First-principles data

(110)-oriented GaSc₂Zn surface (space group Fm3̄m, #225), film thickness 7.0 Å by r²SCAN => work function φ 4.0 eV
junction between SrTi₀.₇₅Ge₀.₂₅O₃ and KTa₀.₇₅Nb₀.₂₅O₃ (substrate: SrTiO₃(001)) by a dielectric-dependent hybrid + SOC => VBO (SrTi₀.₇₅Ge₀.₂₅O₃ relative to KTa₀.₇₅Nb₀.₂₅O₃) 0.354 eV, theoretical energy gap of SrTi₀.₇₅Ge₀.₂₅O₃ 3.57 eV, theoretical energy gap of KTa₀.₇₅Nb₀.₂₅O₃ 3.55 eV
CaZrF6 (space group C2/m), on the lattice of CaTiF6 by r²SCAN => static ε_r 6
Fe2MnGa (space group P4/mmm) by r²SCAN => 3d orbital population per Fe atom (occupied states) 6.8, occupied Fe 3d band center relative to the Fermi level -2.46 eV, 3d orbital population per Mn atom (occupied states) 5.8, occupied Mn 3d band center relative to the Fermi level -2.31 eV, 4s orbital population per Ga atom (occupied states) 1.3, occupied Ga 4s band center relative to the Fermi level -7.42 eV
Pt₃S₈Sn (space group C2/m, #12), +2.4% (100) biaxial strain, out-of-plane dimension fixed by TM => theoretical smallest valence-to-conduction band gap at the same k-point 1.063 eV
Ba₄Bi₄In (space group P4₂/nmc, #137) by r2SCAN+rVV10 => average Bader charge of Ba 1.29 e, average Bader charge of In 0.12 e, average Bader charge of Bi -1.32 e
FeSi₂ (space group Fm3̄m, #225) by GW (G0W0@PBEsol) => theoretical E_gap 0.0 eV [experiment: FeSi2 (β, Cmce): band gap 0.85 eV (direct)]
triclinic BEuO₃ by r²SCAN => elastic stiffness C11 229 GPa, elastic stiffness C12 79.0 GPa, elastic stiffness C13 71.6 GPa, elastic stiffness C22 216 GPa, elastic stiffness C23 51.3 GPa, elastic stiffness C33 227 GPa